r²SCAN+U run on W2V2BiSmO12 in P21, No. 4 finished: bulk modulus B0 = 144 GPa
r²SCAN+D3 run on rhombohedral bismuth finished: bulk modulus B0 = 34 GPa; vs experiment: bulk modulus = 31.3 GPa (cast)
r²SCAN run on BiEu2S4 in Pnma, No. 62 finished: bulk modulus B0 = 63 GPa
r²SCAN+rVV10 run on K3Ge(OH)S3·H2O in P-1, No. 2 finished: bulk modulus B0 = 23 GPa
r²SCAN run on cotunnite HfO2 in Pnma finished: bulk modulus B0 = 251 GPa; vs experiment: bulk modulus = 340 GPa (PbCl2 type)
r²SCAN+rVV10 run on Eu4As2O in I4/mmm finished: bulk modulus B0 = 59 GPa
r²SCAN run on LiSb3O4Br2 in Amm2 finished: bulk modulus B0 = 53 GPa
r²SCAN run on AuMg5Y6 in Cmmm, No. 65 finished: bulk modulus B0 = 49 GPa